LDA gives ZrSnS3Se in P3m1 a unit cell volume (Z = 1) of 133.9 Å³.

HSE06+D3 gives rhombohedral BiBr$_{3}$ in R$\bar{3}$, rhombohedral a conventional cell volume (hexagonal axes, 24 atoms) of 812.2 Å³.